DFT results

titanium(10-10) on top of PtCoO₂(01-12)
functional: r2SCAN+rVV10
work of interfacial separation: 4.76 J m⁻²
shortest interfacial contact distance: 1.97 Å
contact potential difference Φ(Ti) − Φ(PtCoO₂): -1.07 eV

Bi₃InTe₆ (R3m, #160)
functional: r2SCAN+rVV10 and r2SCAN
longitudinal e_max: 3.04 C m⁻²
absolute hydrostatic piezoelectric constant dh: 8.0 pC/N
max. longitudinal piezo voltage constant g: 152 mV m/N
maximum thickness-mode electromechanical coupling coefficient k_t²: 21.9 %
maximum thickness-shear-mode (TSM) coupling coefficient k²: 39.2 %
largest effective e31 of a substrate-clamped film: 4.72 C m⁻²

Hf₃SSe₅ (P31m, #157)
functional: rVV10
volume per atom: 25.3 Å3/atom

B2 RhAl (Pm-3m, #221)
functional: r2SCAN
square root of the per-axis mean-square displacement (MSD) of Rh at 0 K: 0.032 Å
square root of the per-axis mean-square displacement (MSD) of Al at 0 K: 0.047 Å

CsCuWS₄ (P2₁/m, #11)
functional: r2SCAN+rVV10
energy above hull (E_hull): 41 meV/atom
cohesive energy: 4.52 eV atom⁻¹
calculated density: 4.48 g/cc
formation energy per atom including spin-orbit coupling: -0.856 eV atom⁻¹

Ag₂SeO₃ (P2₁/c, #14), substitutional Ga on the Se site, 1 in 8
functional: r2SCAN
total magnetic moment per cell: 1 μB
maximum site-projected spin moment: 0.248 μB

LaYO3 (P-6m2), neutral Y vacancy, 30-atom cell
functional: HSE06
theoretical widest DOS gap near the Fermi level EF: 3.074 eV
theoretical gap between the highest occupied and lowest unoccupied levels: 0.000 eV
total magnetic moment per cell: 3 μB
maximum site-projected spin moment: 0.355 μB

K₂Mn(SeO₄)₂·2H₂O (P-1, #2)
functional: r2SCAN+U
vibrational free energy at 50 K: 118 meV/atom
vibrational free energy at 100 K: 115 meV/atom
vibrational free energy at 200 K: 104 meV/atom
vibrational free energy at 298 K: 86 meV/atom
vibrational free energy at 600 K: -1 meV/atom
vibrational free energy at 1000 K: -165 meV/atom

Ag7Sb (Fm-3m)
functional: r2SCAN
remark: metallic, and in good metals electrons carry most of the heat
K/G: 3.96
longitudinal speed of sound: 3.53 km/s
transverse sound velocity: 1.53 km/s
average sound velocity: 1.73 km/s
ΘD: 196 K
minimum lattice thermal conductivity: 0.53 W/m·K

BiCuIn₄Se₈ (R3m, #160)
functional: r2SCAN+rVV10
formation energy per atom: -0.56 eV atom⁻¹

UPtGa (P-62m, #189)
functional: PBEsol
minimum optical phonon frequency ω_min at the Γ point (imaginary modes negative): 65.27 cm-1

Pd2ZnIn (P4/mmm)
functional: r2SCAN
λ at the reflectance dip: 480 nm
reflectance at the dip: 38 %